We ran r2SCAN+rVV10 on Tl2CeGeSe4 (P2/m, monoclinic) and found that its n(Ge 4s) per atom summed over filled states is 1.9, its centroid of the occupied Ge 4s PDOS (E_VBM = 0) is -6.44 eV, its n(Ge 4p) per atom summed over filled states is 1.8, its n(Se 4p) per atom summed over filled states is 4.4 and its centroid of the occupied Se 4p PDOS (E_VBM = 0) is -2.26 eV.

When YMg14Fe (Amm2) is calculated with r2SCAN, the n(Y 4d) per atom summed over filled states is 3.0, the normalized first moment of the occupied Y 4d projected density of states about EF is -1.30 eV, the n(Fe 3d) per atom summed over filled states is 6.7 and the normalized first moment of the occupied Fe 3d projected density of states about EF is -2.55 eV.

When HfCoSi (P4/nmm, tetragonal) is calculated with r2SCAN, the n(Hf 5d) per atom summed over filled states is 3.2, the normalized first moment of the occupied Hf 5d projected density of states about EF is -2.45 eV, the n(Co 3d) per atom summed over filled states is 8.0, the normalized first moment of the occupied Co 3d projected density of states about EF is -2.14 eV, the n(Si 3p) per atom summed over filled states is 3.1 and the normalized first moment of the occupied Si 3p projected density of states about EF is -3.69 eV.

When Sc3Au2Ga3 (P-62m, hexagonal) is calculated with r2SCAN, the n(Sc 3d) per atom summed over filled states is 1.9, the normalized first moment of the occupied Sc 3d projected density of states about EF is -2.33 eV, the n(Au 5d) per atom summed over filled states is 9.5, the normalized first moment of the occupied Au 5d projected density of states about EF is -5.66 eV, the n(Ga 4s) per atom summed over filled states is 1.3 and the normalized first moment of the occupied Ga 4s projected density of states about EF is -6.31 eV.

When FeCuP6 (C2/m, monoclinic) is calculated with r2SCAN, the n(Fe 3d) per atom summed over filled states is 7.1, the normalized first moment of the occupied Fe 3d projected density of states about EF is -2.02 eV, the n(Cu 3d) per atom summed over filled states is 9.5, the normalized first moment of the occupied Cu 3d projected density of states about EF is -4.37 eV, the n(P 3p) per atom summed over filled states is 3.4 and the normalized first moment of the occupied P 3p projected density of states about EF is -4.48 eV.

We ran r2SCAN on TiNi2Ga2 (Pmmn) and found that its n(Ga 4p) per atom summed over filled states is 2.4 and its normalized first moment of the occupied Ga 4p projected density of states about EF is -3.34 eV.

When beta-iron(II) molybdate is calculated with r2SCAN+U, the n(Fe 3d) per atom summed over filled states is 6.1, the centroid of the occupied Fe 3d PDOS (E_VBM = 0) is -3.55 eV, the n(Mo 4d) per atom summed over filled states is 3.4, the centroid of the occupied Mo 4d PDOS (E_VBM = 0) is -5.78 eV, the n(O 2p) per atom summed over filled states is 4.9 and the centroid of the occupied O 2p PDOS (E_VBM = 0) is -4.32 eV.

When Fe2Pd8Sb (C2/m, monoclinic) is calculated with r2SCAN, the n(Sb 5p) per atom summed over filled states is 3.2 and the normalized first moment of the occupied Sb 5p projected density of states about EF is -4.64 eV.

When K3AuO3 (P21/c) is calculated with r2SCAN, the n(K 3p) per atom summed over filled states is 5.9, the centroid of the occupied K 3p PDOS (E_VBM = 0) is -13.06 eV, the n(Au 5d) per atom summed over filled states is 8.8, the centroid of the occupied Au 5d PDOS (E_VBM = 0) is -4.21 eV, the n(O 2p) per atom summed over filled states is 5.1 and the centroid of the occupied O 2p PDOS (E_VBM = 0) is -1.88 eV.

When cesium silver indium chloride double perovskite is calculated with r2SCAN+rVV10, the n(Cs 5p) per atom summed over filled states is 6.0, the centroid of the occupied Cs 5p PDOS (E_VBM = 0) is -6.79 eV, the n(Ag 4d) per atom summed over filled states is 9.9, the centroid of the occupied Ag 4d PDOS (E_VBM = 0) is -1.89 eV, the n(In 5s) per atom summed over filled states is 0.8 and the centroid of the occupied In 5s PDOS (E_VBM = 0) is -7.04 eV.

When Cu2RhGe (Fmmm) is calculated with r2SCAN, the n(Ge 4p) per atom summed over filled states is 3.0 and the normalized first moment of the occupied Ge 4p projected density of states about EF is -4.83 eV.

We ran r2SCAN on BiIrS (Pca21, orthorhombic) and found that its n(S 3p) per atom summed over filled states is 4.4 and its centroid of the occupied S 3p PDOS (E_VBM = 0) is -4.32 eV.

When V12RhGe3 (Pmmm) is calculated with r2SCAN, the n(Ge 4p) per atom summed over filled states is 3.3 and the normalized first moment of the occupied Ge 4p projected density of states about EF is -3.76 eV.

We ran r2SCAN on Ca2PtCu (P21/m, monoclinic) and found that its n(Pt 5d) per atom summed over filled states is 9.5, its normalized first moment of the occupied Pt 5d projected density of states about EF is -3.06 eV, its n(Cu 3d) per atom summed over filled states is 9.9 and its normalized first moment of the occupied Cu 3d projected density of states about EF is -2.83 eV.

When lutetium metaphosphate (Cc, monoclinic) is calculated with r2SCAN, the n(O 2p) per atom summed over filled states is 5.0 and the centroid of the occupied O 2p PDOS (E_VBM = 0) is -2.89 eV.

When Rb2Ca(CO3)2 (R-3m, rhombohedral) is calculated with r2SCAN, the n(Rb 4p) per atom summed over filled states is 6.0, the centroid of the occupied Rb 4p PDOS (E_VBM = 0) is -9.40 eV, the n(C 2p) per atom summed over filled states is 1.4, the centroid of the occupied C 2p PDOS (E_VBM = 0) is -5.92 eV, the n(O 2p) per atom summed over filled states is 4.9 and the centroid of the occupied O 2p PDOS (E_VBM = 0) is -3.08 eV.

We ran r2SCAN+U on triplite-type Co2(PO4)F (C2/c) and found that its n(F 2p) per atom summed over filled states is 5.7 and its centroid of the occupied F 2p PDOS (E_VBM = 0) is -4.08 eV.

When Mg2FeIrGe2 (Ibam, orthorhombic) is calculated with r2SCAN, the n(Fe 3d) per atom summed over filled states is 6.8, the normalized first moment of the occupied Fe 3d projected density of states about EF is -3.01 eV, the n(Ir 5d) per atom summed over filled states is 8.3, the normalized first moment of the occupied Ir 5d projected density of states about EF is -3.42 eV, the n(Ge 4s) per atom summed over filled states is 1.6 and the normalized first moment of the occupied Ge 4s projected density of states about EF is -9.38 eV.

We ran r2SCAN on Li3TcO4 (Pmmn, orthorhombic) and found that its n(Tc 4d) per atom summed over filled states is 4.6, its centroid of the occupied Tc 4d PDOS (E_VBM = 0) is -4.76 eV, its n(O 2p) per atom summed over filled states is 5.0 and its centroid of the occupied O 2p PDOS (E_VBM = 0) is -4.14 eV.

When Ba2ScNbS6 (R-3m, rhombohedral) is calculated with r2SCAN, the n(Ba 5p) per atom summed over filled states is 6.0, the centroid of the occupied Ba 5p PDOS (E_VBM = 0) is -12.96 eV, the n(Sc 3d) per atom summed over filled states is 1.8, the n(Nb 4d) per atom summed over filled states is 3.8, the n(S 3p) per atom summed over filled states is 4.9 and the centroid of the occupied S 3p PDOS (E_VBM = 0) is -2.38 eV.

When Y2NiRh2Si3 (Amm2, orthorhombic) is calculated with r2SCAN, the n(Si 3p) per atom summed over filled states is 2.9 and the normalized first moment of the occupied Si 3p projected density of states about EF is -3.45 eV.

We ran r2SCAN+rVV10 on K2HgReCl8 (P2/m, monoclinic) and found that its n(Cl 3p) per atom summed over filled states is 5.5 and its centroid of the occupied Cl 3p PDOS (E_VBM = 0) is -2.71 eV.

When Y5Pd2Ag (I4/mcm, tetragonal) is calculated with r2SCAN, the n(Y 4d) per atom summed over filled states is 2.0, the normalized first moment of the occupied Y 4d projected density of states about EF is -1.71 eV, the n(Pd 4d) per atom summed over filled states is 9.2, the normalized first moment of the occupied Pd 4d projected density of states about EF is -3.71 eV, the n(Ag 4d) per atom summed over filled states is 9.7 and the normalized first moment of the occupied Ag 4d projected density of states about EF is -5.05 eV.

When ScPdCuAu (F-43m, cubic) is calculated with r2SCAN, the n(Sc 3d) per atom summed over filled states is 1.8, the normalized first moment of the occupied Sc 3d projected density of states about EF is -2.94 eV, the n(Pd 4d) per atom summed over filled states is 9.4, the normalized first moment of the occupied Pd 4d projected density of states about EF is -3.13 eV, the n(Cu 3d) per atom summed over filled states is 9.8 and the normalized first moment of the occupied Cu 3d projected density of states about EF is -2.49 eV.

We ran r2SCAN on Ba2Pd6SnSi (C2/m, monoclinic) and found that its n(Ba 5p) per atom summed over filled states is 6.0, its normalized first moment of the occupied Ba 5p projected density of states about EF is -13.60 eV, its n(Pd 4d) per atom summed over filled states is 9.5, its normalized first moment of the occupied Pd 4d projected density of states about EF is -2.91 eV, its n(Sn 5s) per atom summed over filled states is 1.4 and its normalized first moment of the occupied Sn 5s projected density of states about EF is -7.94 eV.

When VPd9Al2 (P4/mmm) is calculated with r2SCAN, the n(V 3d) per atom summed over filled states is 3.7, the normalized first moment of the occupied V 3d projected density of states about EF is -2.19 eV, the n(Pd 4d) per atom summed over filled states is 9.3, the normalized first moment of the occupied Pd 4d projected density of states about EF is -2.99 eV, the n(Al 3p) per atom summed over filled states is 1.9 and the normalized first moment of the occupied Al 3p projected density of states about EF is -3.94 eV.

When CuNi2Te4 (Fd-3m) is calculated with r2SCAN, the n(Cu 3d) per atom summed over filled states is 9.7, the normalized first moment of the occupied Cu 3d projected density of states about EF is -3.13 eV, the n(Ni 3d) per atom summed over filled states is 8.8, the normalized first moment of the occupied Ni 3d projected density of states about EF is -2.55 eV, the n(Te 5s) per atom summed over filled states is 1.9 and the normalized first moment of the occupied Te 5s projected density of states about EF is -11.92 eV.

When AuTe2I (Pmma, orthorhombic) is calculated with r2SCAN+rVV10, the n(I 5p) per atom summed over filled states is 5.5 and the normalized first moment of the occupied I 5p projected density of states about EF is -2.00 eV.

When Y3MgRuIr2Zn2 (Amm2, orthorhombic) is calculated with r2SCAN, the n(Y 4d) per atom summed over filled states is 2.2, the normalized first moment of the occupied Y 4d projected density of states about EF is -2.62 eV, the n(Ru 4d) per atom summed over filled states is 8.0, the normalized first moment of the occupied Ru 4d projected density of states about EF is -1.69 eV, the n(Ir 5d) per atom summed over filled states is 8.3 and the normalized first moment of the occupied Ir 5d projected density of states about EF is -2.40 eV.

When yttrium platinum borocarbide (I4/mmm, tetragonal) is calculated with r2SCAN, the n(C 2p) per atom summed over filled states is 3.4 and the normalized first moment of the occupied C 2p projected density of states about EF is -4.83 eV.

When TlSnBr2F (P21/m) is calculated with r2SCAN+rVV10, the n(Sn 5p) per atom summed over filled states is 1.2, the centroid of the occupied Sn 5p PDOS (E_VBM = 0) is -3.15 eV, the n(Br 4p) per atom summed over filled states is 5.3, the centroid of the occupied Br 4p PDOS (E_VBM = 0) is -2.05 eV, the n(F 2p) per atom summed over filled states is 5.6 and the centroid of the occupied F 2p PDOS (E_VBM = 0) is -4.30 eV.

We ran r2SCAN+rVV10 on C24H32Br2N4O6 (P-1, triclinic) and found that its n(N 2p) per atom summed over filled states is 3.7, its centroid of the occupied N 2p PDOS (E_VBM = 0) is -4.99 eV, its n(Br 4p) per atom summed over filled states is 5.0 and its centroid of the occupied Br 4p PDOS (E_VBM = 0) is -2.48 eV.